Simulation summary

## monoclinic La4N2S3 (space group C2/m, #12), 300 K
r2SCAN+rVV10 results
median free path (heat carriers): 47 nm
median speed (heat carriers): 2.3 km/s
median lifetime (heat carriers): 19 ps

## HgCd7Te8 (space group F-43m), at 300 K
r2SCAN+rVV10 results
median free path (heat carriers): 35 nm
median speed (heat carriers): 1.3 km/s
median lifetime (heat carriers): 19 ps

## cubic ordered GaSb0.125As0.875 (space group F-43m, #216), 600 K
DFT-r2SCAN results
median free path (heat carriers): 110 nm
median speed (heat carriers): 2.5 km/s
median lifetime (heat carriers): 37 ps

## orthorhombic ZnPdPt2O6 (space group Cmmm, #65), 300 K
DFT-r2SCAN results
median free path (heat carriers): 88 nm
median speed (heat carriers): 3.0 km/s
median lifetime (heat carriers): 23 ps

## SbSe2 (space group C2/m), at 300 K
r2SCAN+rVV10 results
median free path (heat carriers): 14 nm
median speed (heat carriers): 1.6 km/s
median lifetime (heat carriers): 8.8 ps

## orthorhombic K2AgSb (space group Cmcm, #63), 300 K
r2SCAN+rVV10 results
median free path (heat carriers): 18 nm
median speed (heat carriers): 1.7 km/s
median lifetime (heat carriers): 9.3 ps

## orthorhombic AgBiZrS4 (space group Imma, #74), 300 K
DFT-r2SCAN results
median free path (heat carriers): 44 nm
median speed (heat carriers): 1.8 km/s
median lifetime (heat carriers): 23 ps

## rhombohedral Nb2O3 (space group R-3, #148), 300 K
DFT-r2SCAN results
median free path (heat carriers): 110 nm
median speed (heat carriers): 3.6 km/s
median lifetime (heat carriers): 27 ps

## fergusonite-type EuTaO4, 300 K
DFT-r2SCAN results
median free path (heat carriers): 23 nm
median speed (heat carriers): 2.6 km/s
median lifetime (heat carriers): 8.0 ps

## orthorhombic MgO (space group Ibam, #72), 600 K
DFT-r2SCAN results
median free path (heat carriers): 32 nm
median speed (heat carriers): 5.1 km/s
median lifetime (heat carriers): 5.7 ps

## orthorhombic Mg2GaPN4 (space group Pmn21, #31), 300 K
DFT-r2SCAN results
median free path (heat carriers): 220 nm
median speed (heat carriers): 4.7 km/s
median lifetime (heat carriers): 40 ps

## monoclinic MgPSeS2 (space group C2/m, #12), 600 K
r2SCAN+rVV10 results
median free path (heat carriers): 30 nm
median speed (heat carriers): 3.1 km/s
median lifetime (heat carriers): 8.9 ps

## cubic ordered CdTe0.875Se0.125 (space group F-43m, #216), 300 K
r2SCAN+rVV10 results
median free path (heat carriers): 110 nm
median speed (heat carriers): 1.6 km/s
median lifetime (heat carriers): 96 ps

## Ba6SbP3 (space group P21/m), at 600 K
r2SCAN+rVV10 results
median free path (heat carriers): 7.8 nm
median speed (heat carriers): 1.5 km/s
median lifetime (heat carriers): 5.4 ps

## trigonal ZnS (space group P3m1, #156), 300 K
DFT-r2SCAN results
median free path (heat carriers): 280 nm
median speed (heat carriers): 2.5 km/s
median lifetime (heat carriers): 98 ps

## monoclinic Ca2Sn3O8 (space group C2/m, #12), 300 K
DFT-r2SCAN results
median free path (heat carriers): 68 nm
median speed (heat carriers): 3.2 km/s
median lifetime (heat carriers): 19 ps